Computed values

| crystal | space group | functional | convex hull distance ΔE_hull [meV per atom] | calculated density [g/cm³] | formation energy E_f calculated with spin–orbit coupling (SOC) [eV per atom] |
|---|---|---|---|---|---|
| LaMnTeO6 | C2/c | r2SCAN+U | 0.0 | 5.66 | -2.271 |
| K2VI5 | C2 | r2SCAN+U+rVV10 | 91 | 3.50 | -1.038 |